DFT results

At the r²SCAN+rVV10 level, Y2CoSe4 [Fd-3m] shows a total spin moment of 0.00 μB per formula unit.
According to r²SCAN, AgMnO4 [Cmcm] has a net magnetic moment per formula unit of 0.00 μB.
At the r²SCAN level, Ni7Ge3 [C2/m] shows a net magnetic moment per formula unit of 0.00 μB.
According to GGA-PBEsol, BaCoS2 [P4/nmm] has a net moment of 0.11 μB per formula unit.
At the r²SCAN+rVV10 level, PdSe2I2Br4 [P-1] shows a total magnetic moment of 0.00 μB per formula unit.
At the PBEsol+SOC level, Ca2HfFeO6 [Fm-3m] (remark: another spin order may be lower) shows a total spin moment of 2.0 μB per formula unit.
According to GGA-PBE, Ta4Co3B2 [Cmmm] has a total magnetic moment of 0.00 μB per formula unit.
According to r²SCAN+rVV10, HgZn4BeTe6 [P-421m] has a net magnetic moment per formula unit of 0.00 μB.
According to GGA-PBEsol, ZrTiVN3 [P312] (remark: another spin order may be lower) has a total magnetic moment per formula unit of 1.31 μB.
According to optB88-vdW, Fe3Al2B2 [Cmmm] (remark: other calculations of this phase find no net moment) has a magnetic moment of 2.02 μB per formula unit.
According to HSE, AgMn14S14I [I-4] has a net moment per formula unit of 0.00 μB.
According to r²SCAN+rVV10, Rb2NpO4 [I4/mmm] has a magnetic moment of 0.00 μB/formula unit.
At the r²SCAN level, BaIrGeO6 [P312] (remark: not the ground state) shows a net moment per formula unit of 2.96 μB.
According to r²SCAN+D4, HfZr2Rh3Bi3 [Imm2] has a total magnetic moment per formula unit of 0.00 μB.
According to r²SCAN+rVV10, Rb2CuPuBr6 [C2/m] has a net moment of 0.00 μB/formula unit.
According to r²SCAN, Ag2MgF8 [P4/mcc] has a magnetic moment of 0.00 μB per formula unit.
According to r²SCAN, Yb6Cu16Al7 [Fm-3m] has a magnetic moment of 0.38 μB/formula unit.
At the r²SCAN+D4 level, C2H2NBr2 [P-1] shows a net magnetic moment of 0.00 μB per formula unit.
At the r²SCAN+rVV10 level, K4NaCuO3 [Immm] shows a total spin moment per formula unit of 0.00 μB.
At the r²SCAN level, Ni2Fe3 [Immm] (remark: doubtful: it relaxed to a cell whose proportions differ from the given one's by over 8%) shows a magnetic moment per formula unit of 10.16 μB.
At the DFT-LDA level, Ni4Au3 [I4/mmm] (remark: other calculations of this phase find no net moment) shows a net moment per formula unit of 1.80 μB.
At the r²SCAN level, Zr5TcZn4 [P4/mmm] shows a total magnetic moment of 0.00 μB per formula unit.
According to GGA-PBE, VCo2Ni [R-3m] has a total magnetic moment of 0.00 μB per formula unit.
According to r²SCAN, YPd2Be5 [C2/m] has a total magnetic moment of 0.00 μB/formula unit.